When monoclinic Sr<sub>5</sub>PdPt (space group P2<sub>1</sub>/m, No. 11) is calculated with DFT-r2SCAN, the density of states at the Fermi level with spin-orbit coupling is 0.53 per eV per atom.

When monoclinic Cs<sub>2</sub>YAcS<sub>4</sub> (space group P2/m, No. 10) is calculated with r2SCAN+rVV10, the ΔE<sub>hull</sub> is 27 meV atom⁻¹, the cohesive energy (E<sub>coh</sub>) is 4.91 eV/atom, the calculated density is 4.66 g/cc and the energy of formation including the spin-orbit interaction is -2.159 eV/atom.

We ran HSEsol on ZrTa3Si3Ge (space group Pm) and found that its calculated bandgap is 0.0 eV.

Measurements on GaP (F-43m) find a bulk modulus of 89.3 GPa. When wurtzite GaP (space group P63mc) is calculated with DFT-r2SCAN, the incompressibility is 87 GPa.

We ran DFT (LDA) on tetragonal ScMnPt<sub>2</sub> (space group I4/mmm, No. 139) (fixed TiMnPt<sub>2</sub> cell) and found that its D(E) averaged from about 0.2 eV below to about 0.2 eV above E<sub>F</sub> is 0.596 states/eV per atom, its average Fermi velocity is 3.564 10⁵ m/s, its spin polarization near the Fermi level is -47.27 % and its maximum site-projected spin moment is 3.473 μ_B.

We ran PET-OMAD-S (machine-learned potential) on Zr2CO (space group R3m) (remark: without LO-TO splitting) and found that its ω<sub>max</sub>(Γ) is 645 cm^-1.

We ran DFT-HSE06 on orthorhombic CsCeMnO<sub>3</sub> (space group Cmcm, No. 63) and found that its calculated bandgap is 2.4 eV.

When NaLiMgSe2 (space group P3m1) is calculated with r2SCAN+SOC, the r2SCAN-calculated gap including spin-orbit effects is 2.71 eV.